crystal & symmetry & theory & magnetic moment per formula unit [μB] \\
\hline
TlInSiF₆ & P3m1 & r²SCAN+rVV10 & 0.00 \\